{"compound": "Sc₂CSb", "space_group": "No. 194", "method": "r²SCAN", "E_above_hull [meV atom⁻¹]": 5, "crystal binding energy relative to isolated atoms [eV/atom]": 5.43, "N(E_F) [per eV per atom]": 0.27, "bare electronic specific heat coefficient γ [mJ/(mol K²)]": 2.48, "D_calc [g/cm³]": 5.16, "SOC-corrected formation energy [eV/atom]": -0.873}
{"compound": "Cu2CdSiTe2S2", "space_group": "C2", "method": "r²SCAN", "heat capacity at constant volume (50 K) [J/(mol K)]": 70.4, "heat capacity at constant volume (100 K) [J/(mol K)]": 124.8, "heat capacity at constant volume (200 K) [J/(mol K)]": 169.6, "heat capacity at constant volume (298 K) [J/(mol K)]": 184.0, "heat capacity at constant volume (600 K) [J/(mol K)]": 195.2, "heat capacity at constant volume (1000 K) [J/(mol K)]": 198.4}